Simulation summary

| Compound | Symmetry | Method | Remark | Result |
|---|---|---|---|---|
| AgIn₂Sb | No. 8 | BEEF-vdW | - | cell volume (8 atoms) 208.7 Å³; volume per atom 26.09 Å³ |
| ScRuSn₂ | No. 64 | DFT (r2SCAN) | - | conventional cell volume (32 atoms) 649.0 Å³ |
| Rb₂Li₂CaZnSe₄ | No. 21 | PET-OMat-S+D3(BJ) (machine-learned potential) | - | volume of the unit cell (Z = 2) 530.7 Å³; volume per atom 26.54 Å³ |
| B₂Al₂P₃Sb | No. 8 | MACE-MPA-0+D3(BJ) (machine-learned potential) | - | cell volume V 274.7 Å³; number of formula units Z 2; volume per atom 17.17 Å³ |
| KNiS₂ | No. 15 | MACE-MPA-0 (machine-learned potential) | doubtful: it relaxed to a cell whose proportions differ from the given one's by over 8% | cell volume V (16 atoms) 381.7 Å³; volume per atom 23.86 Å³ |
| Fr₄BiAsN₄ | No. 42 | DFT (r2SCAN) | - | cell volume (40 atoms) 1457 Å³; volume per atom 36.43 Å³ |
| LaPd₅Sb | No. 148 | r2SCAN+rVV10 | - | cell volume V (hexagonal axes, Z = 6) 770.7 Å³; volume per atom 18.35 Å³ |
| BeAl2O4 | Pnma | PBE0 | - | unit cell volume (Z = 4) 226.8 Å³ |
| Ti₂Al | No. 63 | MS-PBEl | - | unit-cell volume (12 atoms) 200.8 Å³; volume per atom 16.73 Å³ |
| pyrochlore Lu2Ti2O7 | Fd-3m | revTPSS | - | unit cell volume 979.6 Å³; number of formula units Z 8 |
| AuCaBi | No. 216 | r2SCAN+D3(BJ)-ATM | - | volume of the unit cell (12 atoms) 324.4 Å³ |
| Na₂NbH₆ | No. 189 | DFT (r2SCAN) | - | volume of the unit cell 84.69 Å³; number of atoms in the cell 9 |
| delafossite PdCoO₂ | No. 166 | DFT (r2SCAN) | - | volume of the unit cell (hexagonal axes, 12 atoms) 123.2 Å³ |
| Ge3Si | P3m1 | DFT (PBEsol) | - | cell volume V (4 atoms) 88.63 Å³ |
| eta-AuSn₄ | No. 68 | DFT (r2SCAN) | - | unit cell volume 511.0 Å³; number of formula units Z 4; volume per atom 25.55 Å³ |
| cubic BAs | F-43m | DFT (PBEsol) | - | unit cell volume (Z = 4) 109.2 Å³; volume per atom 13.65 Å³ |
| Na₂LiGaF₆ | No. 14 | DFT (r2SCAN) | - | unit cell volume 216.8 Å³; number of formula units Z 2 |
| K₂PNO₆ | No. 6 | DFT (PBEsol) | - | cell volume V 171.6 Å³; number of atoms in the cell 10 |
| NaAg₃Br₃I | No. 123 | PET-OMAD-S (machine-learned potential) | - | unit cell volume 197.0 Å³; number of atoms in the cell 8; volume per atom 24.63 Å³ |
| K₂Li₈TaNbO₁₀ | No. 1 | SevenNet-0 (machine-learned potential) | - | unit cell volume 250.8 Å³; number of formula units Z 1 |
| BaCa(CO3)2 | R32 | hybrid DFT (HSE06) | - | conventional cell volume (hexagonal axes, 30 atoms) 430.8 Å³ |
| SrAl₂Si₂ | No. 164 | PET-OMAD-S (machine-learned potential) | - | cell volume 110.7 Å³; number of atoms in the cell 5 |
| Cu₂ZnSiS₄ | No. 31 | RPBE | - | cell volume V 305.1 Å³; number of formula units Z 2; volume per atom 19.07 Å³ |
| AgCu4NiSn2 | Pm | WC | - | volume of the conventional unit cell 116.5 Å³; number of formula units Z 1; volume per atom 14.56 Å³ |
| full-Heusler TiRu₂Si | - | optB88-vdW | - | unit cell volume 218.1 Å³; number of atoms in the cell 16 |
| MgZn4O5 | Immm | DFT (r2SCAN) | - | volume of the unit cell (20 atoms) 193.6 Å³ |
| ThNiSn | No. 216 | r2SCAN+rVV10 | - | unit cell volume 279.2 Å³; number of formula units Z 4 |
| Ca₂CrTaO₆ | No. 12 | MACE-MPA-0+D3(BJ) (machine-learned potential) | - | unit cell volume (Z = 2) 236.4 Å³ |
| sulvanite-type Cu₃VSe₄ | - | PET-OMAD-S (machine-learned potential) | - | cell volume 167.4 Å³; number of formula units Z 1 |
| Ba₂ZrSnO₆ | No. 225 | DFT (PBE) | - | cell volume V (Z = 4) 592.7 Å³; volume per atom 14.82 Å³ |
| β-brass (CuZn) | - | DFT (r2SCAN) | - | volume of the conventional unit cell 24.90 Å³; number of formula units Z 1 |
| Hf2S3Te | P3m1 | rVV10 | - | volume of the conventional unit cell (6 atoms) 146.7 Å³ |